Calculated properties

## Sc2Cu5Ga3 [R-3m, No. 166]
r2SCAN meta-GGA results
cell volume V (hexagonal axes): 441.9 Å³
number of formula units Z: 3
volume per atom: 14.73 Å³

## Sn3S4 [C2/m, No. 12]
r2SCAN+rVV10 results
cell volume V: 338.5 Å³
number of formula units Z: 2

## In2GaP3 [P3m1, No. 156]
DFT (PBEsol) results
cell volume V (Z = 2): 283.3 Å³

## MnRh2Pd6 [C2/m, No. 12]
r2SCAN meta-GGA results
remark: not the ground state; doubtful
cell volume V: 264.3 Å³
number of atoms in the cell: 18

## AlWO3(OH)3 [P63, No. 173]
r2SCAN+rVV10 results
cell volume V (22 atoms): 221.8 Å³

## ScBiO3 [R32, No. 155]
SevenNet-l3i5 (machine-learned potential) results
cell volume V (hexagonal axes): 430.4 Å³
number of formula units Z: 6

## GaBAs2 [P-4m2, No. 115]
DFT (PBEsol) results
cell volume V (4 atoms): 71.93 Å³
volume per atom: 17.98 Å³

## kesterite Cu2CdGeSe4
r2SCANh results
cell volume V (16 atoms): 369.7 Å³
volume per atom: 23.11 Å³

## Hf2N2S [P-3m1, No. 164]
HSE06 hybrid DFT results
cell volume V (5 atoms): 71.10 Å³

## InGaS2 [C2/c]
r2SCAN meta-GGA results
cell volume V: 396.6 Å³
number of formula units Z: 4

## ordered K2.5Na0.5P [P63/mmc, No. 194]
r2SCAN+rVV10 results
cell volume V (16 atoms): 555.0 Å³

## CdIn2SnAs4 [I-42m, No. 121]
r2SCANh results
cell volume V: 450.9 Å³
number of atoms in the cell: 16
volume per atom: 28.18 Å³

## rock salt BaSe
DFT (PBEsol) results
cell volume V: 281.0 Å³
number of atoms in the cell: 8

## CaZnBi [I4/mmm, No. 139]
HSE06 hybrid DFT results
cell volume V (12 atoms): 316.1 Å³

## Ti3Tc2Si3C [P63/mcm, No. 193]
r2SCAN meta-GGA results
cell volume V: 236.0 Å³
number of formula units Z: 2

## ordered In0.5Al0.25Ga0.25As0.75Sb0.25 [Pmm2, No. 25]
PET-MAD-S 1.6 (machine-learned potential) results
cell volume V (8 atoms): 215.9 Å³

## hexagonal InGaO3
HSE06 hybrid DFT results
cell volume V (10 atoms): 115.0 Å³
volume per atom: 11.50 Å³

## Si4Ge3Sn [Pmm2]
DFT (PBEsol) results
cell volume V: 181.8 Å³
number of formula units Z: 1

## Ca8Ga2Si [C2/m, No. 12]
MACE-MPA-0 (machine-learned potential) results
cell volume V: 661.2 Å³
number of atoms in the cell: 22
volume per atom: 30.05 Å³

## MgRuN2 [I-42d, No. 122]
HSE06 hybrid DFT results
cell volume V (16 atoms): 196.5 Å³

## Ga2AlP2As [P3m1, No. 156]
DFT (PBEsol) results
cell volume V: 126.1 Å³
number of formula units Z: 1

## CdCo3Ge2 [P6/mmm, No. 191]
DFT-LDA results
cell volume V: 83.15 Å³
number of atoms in the cell: 6

## stishovite (SiO2) [P42/mnm]
rigid-ion Morse (force field) results
cell volume V (Z = 2): 50.12 Å³

## Ag3B2 [P-3]
r2SCAN meta-GGA results
cell volume V (Z = 16): 1058 Å³